Cu9O2(PO4)4(OH)2 (space group P-1) was studied in r2SCAN meta-GGA, where its valence-band separation E_v1 − E_v2 within the VBM spin channel equals 0.00 eV.
Within r2SCAN+U, CsCoRhF6 (space group Imma) is found to have a valence-band separation E_v1 − E_v2 within the VBM spin channel of 0.00 eV.
NiNpCl6 (space group P-31m) was studied in r2SCAN+U+rVV10, where its valence-band separation E_v1 − E_v2 within the VBM spin channel equals 0.01 eV.
Within r2SCAN meta-GGA, NaLi2CuF6 (space group R3) is found to have a valence-band separation E_v1 − E_v2 within the VBM spin channel of 0.00 eV and a ΔE to VB top of opposite spin of 0.37 eV.
Within r2SCAN meta-GGA, Ag2MgNpS4 (space group P2/m) is found to have a valence-band separation E_v1 − E_v2 within the VBM spin channel of 0.28 eV.
Li4CoO4 (space group P-1) was studied in r2SCAN+U, where its valence-band separation E_v1 − E_v2 within the VBM spin channel equals 0.01 eV.
Within r2SCAN+U, SrCoOsO6 (space group P312) is found to have a valence-band separation E_v1 − E_v2 within the VBM spin channel of 0.70 eV.
Mg2MnWO6 (space group R3) was studied in r2SCAN+U, where its valence-band separation E_v1 − E_v2 within the VBM spin channel equals 0.02 eV.
Within r2SCAN+U, MgInVO4 (space group C2/m) is found to have a valence-band separation E_v1 − E_v2 within the VBM spin channel of 0.01 eV.
RbFe2Se3 (space group Cmcm) was studied in r2SCAN+rVV10, where its valence-band separation E_v1 − E_v2 within the VBM spin channel equals 0.00 eV.
Ba3NiNb2O9 (space group P-3m1) was studied in r2SCAN+U, where its valence-band separation E_v1 − E_v2 within the VBM spin channel equals 0.01 eV.
AgNiFeF6 (space group P-31c) was studied in r2SCAN+U, where its valence-band separation E_v1 − E_v2 within the VBM spin channel equals 0.00 eV.
Within r2SCAN+U, Mg2Nb2VO8 (space group C2/c) is found to have a valence-band separation E_v1 − E_v2 within the VBM spin channel of 0.03 eV.
Within r2SCAN meta-GGA, 6H-BaTcO3 (space group P63/mmc) is found to have a valence-band separation E_v1 − E_v2 within the VBM spin channel of 0.00 eV.
Within r2SCAN meta-GGA, Li2PbNpS4 (space group P2/m) is found to have a valence-band separation E_v1 − E_v2 within the VBM spin channel of 0.10 eV.
RbInCrBr6 (space group P312) was studied in r2SCAN+U+rVV10, where its valence-band separation E_v1 − E_v2 within the VBM spin channel equals 2.28 eV.
KOsH2Cl8 (space group P-1) was studied in r2SCAN+rVV10, where its valence-band separation E_v1 − E_v2 within the VBM spin channel equals 0.06 eV.
Within r2SCAN+U, NiAl2O4 (space group Imma) is found to have a valence-band separation E_v1 − E_v2 within the VBM spin channel of 0.07 eV.
Within r2SCAN+rVV10, KRhH2Cl8 (space group P-1) is found to have a valence-band separation E_v1 − E_v2 within the VBM spin channel of 0.02 eV.
Within r2SCAN meta-GGA, NpP2ClO8 (space group C2/m) is found to have a valence-band separation E_v1 − E_v2 within the VBM spin channel of 0.02 eV.
CrF5 (space group Pnma) was studied in r2SCAN+U+rVV10, where its valence-band separation E_v1 − E_v2 within the VBM spin channel equals 0.00 eV.
Gd(OH)S (space group P21/m) was studied in r2SCAN meta-GGA, where its valence-band separation E_v1 − E_v2 within the VBM spin channel equals 0.00 eV.
Within r2SCAN+U, Cu2FeSbO6 (space group P1) is found to have a valence-band separation E_v1 − E_v2 within the VBM spin channel of 0.15 eV.
TlPbCoCl5 (space group C2/c) was studied in r2SCAN+U+rVV10, where its valence-band separation E_v1 − E_v2 within the VBM spin channel equals 0.00 eV.